Calculations on LaBiH2I4 (#12) with HSE03 yield an effective mass of electrons of 0.52 m_e. With HSE, we obtain for C4H3NO3 (P21/c) a computed band-gap energy of 4.2 eV. With r²SCAN, we obtain for SnB2O3F2 (#157) a bulk modulus K of 64 GPa. With r²SCAN+rVV10, we obtain for rubidium guanidinate (CH4N3Rb) (#62) an elastic stiffness C44 of 6.7 GPa, an elastic stiffness C55 of 23.0 GPa and an elastic stiffness C66 of 12.7 GPa.